Ca₃MgO₄ (space group R3̄m, no. 166) was studied in r²SCAN, where its computed band gap equals 4.43 eV.
Within BEEF-vdW, CdSnZn₂Te₄ (space group I4̄, no. 82) is found to have a ΔEf of -0.33 eV atom⁻¹.
Ni₆GeAs (space group P4/mmm, no. 123) was studied in r²SCAN, where its Re(ε) at 633 nm equals -15 and its ε2 at 633 nm equals 27.
Within HSE, KPt₃AlO₈ (space group Cm, no. 8) is found to have a computed lowest direct bandgap of 3.09 eV, a computed electronic band gap Eg with SOC included of 3.01 eV and a computed Eg^dir (with SOC) of 3.15 eV.
Ba₃MgO₄ (space group Cmmm, no. 65) was studied in r2SCAN+D3(BJ), where its ΔEf equals -2.58 eV atom⁻¹.
Within r²SCAN, Mg6GeO8 (space group Fm-3m) is found to have an electron density-of-states effective mass of 0.38 m0, an effective density of states in the conduction band at room temperature of 5.8e+18 per cm³, an energy of the next conduction band above the lowest one of 2.98 eV, an effective mass (holes) of 3.3 m0, a mh* (DOS) of 12 m0 and a valence-band effective DOS at room temperature of 1.1e+21 per cm³.
Zr2SnN (space group P63/mmc) was studied in r²SCAN, where its density equals 7.56 g/cm^3, its E_compound − E_competing phases equals 53 meV atom⁻¹, its cohesive energy per atom equals 6.06 eV atom⁻¹ and its total density of states (TDOS) at EF equals 0.42 per eV per atom.
Within HSE, C₈H₁₆N₄O₅ (space group P2₁, no. 4) is found to have a computed band gap of 5.68 eV.
YAu₂Zn (space group R3̄m, no. 166) was studied in r²SCAN, where its density of states at the Fermi level with spin-orbit coupling equals 0.46 per eV per atom.
Within r²SCAN, alpha-Bi₂O₃ (for T = 300 K) is found to have a median phonon mean free path for heat conduction of 15 nm, a median group speed of heat-conducting phonon modes of 1.6 km s⁻¹ and a median phonon lifetime (heat-carrying modes) of 9.4 ps.
the (011) Zr₆Zn₅Ga surface (space group Immm, no. 71) (terminated by Zr over Zn, Zr, Zn, Zr, Zn, Zr and Ga) was studied in r²SCAN, where its work function φ equals 3.47 eV.
Within r²SCAN, LaGdCu2O2Te2 (space group P4mm) is found to have an electron density-of-states effective mass of 4.7 m0, an effective density of states in the conduction band at room temperature of 2.5e+20 per cm³, a splitting between the lowest CB and the next like-spin CB of 0.00 eV, an effective mass (holes) of 0.57 m0, a mh* (DOS) of 1.9 m0 and a valence-band effective DOS at room temperature of 6.6e+19 per cm³.
Mg₄GaSn₂ (space group I4/mmm, no. 139) was studied in r²SCAN, where its worst-axis resistivity scaling figure of merit ρ0 × λ equals 34.6 ×10⁻¹⁶ Ω m².
Within GGA-PBEsol, CaCdSi₂O₆ (space group P4/mmm, no. 123) (superlattice with 1/1 periodicity) is found to have a ΔEf of -2.43 eV atom⁻¹.
Within HSE, AgHgBr₃ (space group Cmc2₁, no. 36) is found to have a computed monolayer band gap of 2.32 eV.
Within r2SCAN+rVV10, La₅AgBi₃ (space group P6₃/mcm, no. 193) is found to have a density of states at the Fermi level with spin-orbit coupling of 0.93 per eV per atom.